Calculated properties

At the DFT (r2SCAN) level, Rh2MnTa [I4/mmm] shows a nearest neighbours (Mn–Rh) of 2.70 Å and a nearest neighbours (Ta–Rh) of 2.70 Å.
At the rSCAN level, ZnPbPAs [R3m] shows a volume of 25.3 Å³ per atom.